Computed values

R8 Si (R-3) was studied in LDA, where its unit cell volume (hexagonal axes) equals 422.1 Å³ and its number of atoms in the cell equals 24.

trigonal Ga2S (P-3m1) was studied in r2SCAN+rVV10, where its conventional cell volume (3 atoms) equals 55.08 Å³ and its volume per atom equals 18.36 Å³.

rock-salt SrSe was studied in PBEsol, where its unit cell volume equals 238.8 Å³, its number of formula units Z equals 4 and its volume per atom equals 29.85 Å³.

tetragonal Co3NiGa4Ge4 (I-42m) was studied in PBEsol (remark: not the ground state), where its unit cell volume (Z = 2) equals 336.9 Å³.

hexagonal TaVMoP3 (P-6) was studied in PBEsol, where its volume of the unit cell equals 85.14 Å³ and its number of formula units Z equals 1.

zinc-blende SiGe (F-43m) was studied in AM05, where its cell volume V (8 atoms) equals 172.9 Å³.

Within SevenNet-l3i5 (machine-learned potential), tetragonal SrLaCu2Ga12 (I4/mmm) is found to have a unit cell volume (Z = 2) of 619.6 Å³ and a volume per atom of 19.36 Å³.

Within EAM (force field), rhombohedral TiZr2Al (R-3m) is found to have a volume of the unit cell (hexagonal axes) of 246.0 Å³, a number of formula units Z of 3 and a volume per atom of 20.50 Å³.

monoclinic Hf3MoS4Te2Se2 (Cm) was studied in PBEsol, where its volume of the conventional unit cell (Z = 2) equals 559.1 Å³.

Within r²SCAN, orthorhombic Na5InO4 (Pmmn) is found to have a unit cell volume of 304.2 Å³ and a number of formula units Z of 2.

Within r²SCAN, cubic IrPt8Ga7Sn8 (F-43m) is found to have a unit cell volume of 1909 Å³ and a number of atoms in the cell of 96.

RbO (Fm-3m) was studied in PBEsol, where its unit cell volume (8 atoms) equals 174.5 Å³.

Within HSE06, tetragonal Mo5Si3 is found to have a unit cell volume of 448.6 Å³ and a number of formula units Z of 4.

rhombohedral TiVC2 (R3m) was studied in SevenNet-0 (machine-learned potential), where its unit cell volume (hexagonal axes, 12 atoms) equals 116.5 Å³.

Within r²SCAN, tetrataenite (NiFe) is found to have a unit cell volume (2 atoms) of 22.30 Å³ and a volume per atom of 11.15 Å³.

CoCd3O4 (Pmmm) was studied in r²SCAN, where its unit cell volume equals 97.58 Å³ and its number of atoms in the cell equals 8.